DFT results

SnTeS4 [P2/m]
functional: r2SCAN+D3(BJ)
unit-cell volume: 142.9 Å³
number of atoms in the cell: 6
volume per atom: 23.82 Å³

MnSn6 [Cmcm]
functional: DFT (r2SCAN)
unit cell volume (28 atoms): 714.0 Å³